First-principles data

| compound | symmetry | method | result |
|---|---|---|---|
| Zr-Rh-In compound Zr11Rh4In9 | Cmmm | r²SCAN | mean Bader basin volume V_Bader of Zr 16.7 Å^3; mean Bader basin volume V_Bader of Rh 22.8 Å^3; mean Bader basin volume V_Bader of In 24.9 Å^3 |
| CsHgPO4 | Pnma | r²SCAN | mean Bader basin volume V_Bader of Cs 35.8 Å^3; mean Bader basin volume V_Bader of Hg 22.1 Å^3; mean Bader basin volume V_Bader of P 2.9 Å^3; mean Bader basin volume V_Bader of O 16.2 Å^3 |
| Sc4CuGaAl2 | R-3m | r²SCAN | mean Bader basin volume V_Bader of Sc 12.3 Å^3; mean Bader basin volume V_Bader of Cu 22.2 Å^3; mean Bader basin volume V_Bader of Ga 25.9 Å^3; mean Bader basin volume V_Bader of Al 26.1 Å^3 |
| ordered Zr1.5Ti0.5As | Immm | r²SCAN | mean Bader basin volume V_Bader of Zr 16.7 Å^3; mean Bader basin volume V_Bader of Ti 13.0 Å^3; mean Bader basin volume V_Bader of As 24.8 Å^3 |
| Mn-Ga-Al compound Mn3Ga2Al2 | C2/m | r²SCAN | mean Bader basin volume V_Bader of Mn 14.1 Å^3; mean Bader basin volume V_Bader of Ga 16.2 Å^3; mean Bader basin volume V_Bader of Al 12.0 Å^3 |
| Ba3ScPu2O9 (barium scandium plutonium oxide) | P3m1 | r²SCAN+U | mean Bader basin volume V_Bader of Ba 23.8 Å^3; mean Bader basin volume V_Bader of Sc 8.3 Å^3; mean Bader basin volume V_Bader of Pu 14.7 Å^3; mean Bader basin volume V_Bader of O 14.4 Å^3 |
| TiVCAs | P-3m1 | r²SCAN | mean Bader basin volume V_Bader of Ti 8.9 Å^3; mean Bader basin volume V_Bader of V 8.7 Å^3; mean Bader basin volume V_Bader of C 12.5 Å^3; mean Bader basin volume V_Bader of As 19.8 Å^3 |
| Cr-Fe-Ir compound Cr2FeIr3 | Cmmm | r²SCAN | mean Bader basin volume V_Bader of Cr 9.3 Å^3; mean Bader basin volume V_Bader of Fe 9.9 Å^3; mean Bader basin volume V_Bader of Ir 17.3 Å^3 |
| PtCu2Zn3 | P-3m1 | r²SCAN | mean Bader basin volume V_Bader of Pt 19.6 Å^3; mean Bader basin volume V_Bader of Cu 12.4 Å^3; mean Bader basin volume V_Bader of Zn 11.4 Å^3 |
| V-Mn-Al compound V3Mn2Al2 | R-3m | r²SCAN | mean Bader basin volume V_Bader of V 12.8 Å^3; mean Bader basin volume V_Bader of Mn 16.3 Å^3; mean Bader basin volume V_Bader of Al 12.2 Å^3 |
| Pt-Au-Ga compound PtAu2Ga6 | Immm | r²SCAN | mean Bader basin volume V_Bader of Pt 23.9 Å^3; mean Bader basin volume V_Bader of Au 24.5 Å^3; mean Bader basin volume V_Bader of Ga 15.4 Å^3 |
| Ca2FePt3Si4 (calcium iron platinum silicide) | P-4m2 | r²SCAN | mean Bader basin volume V_Bader of Ca 12.8 Å^3; mean Bader basin volume V_Bader of Fe 13.9 Å^3; mean Bader basin volume V_Bader of Pt 25.8 Å^3; mean Bader basin volume V_Bader of Si 13.5 Å^3 |